an optimally tuned hybrid (PBE-based, with a spin-orbit correction) gives ZnCdSi2P4 [#82] a computed lowest direct band gap minus fundamental band gap from the optimally tuned hybrid of 0.00 eV.
an optimally tuned hybrid (PBE-based, with a spin-orbit correction) predicts that GaBeCuSe3 [#8] has a computed lowest direct band gap minus fundamental band gap from the optimally tuned hybrid of 0.00 eV.
an optimally tuned hybrid (PBE-based, with a spin-orbit correction) gives Cu2InBS4 [I-4] a computed lowest direct band gap minus fundamental band gap from the optimally tuned hybrid of 0.05 eV.
an optimally tuned hybrid (PBE-based, with a spin-orbit correction) gives ScYO3 [#185] a computed lowest direct band gap minus fundamental band gap from the optimally tuned hybrid of 0.00 eV.